Calculated properties

| crystal | symmetry | theory | result |
|---|---|---|---|
| CoNi₅ | #123 | r²SCAN | 11 component of the elastic stiffness tensor in Voigt notation 415 GPa; 12 component of the elastic stiffness tensor in Voigt notation 86.1 GPa; 13 component of the elastic stiffness tensor in Voigt notation 171 GPa; 33 component of the elastic stiffness tensor in Voigt notation 320 GPa; 44 component of the elastic stiffness tensor in Voigt notation 146 GPa; 66 component of the elastic stiffness tensor in Voigt notation 52.4 GPa |
| BaO₆Ti₄ | #123 | r2SCAN+U | D_calc 5.26 g/cm³; energy above the convex hull of competing phases 62 meV atom⁻¹ |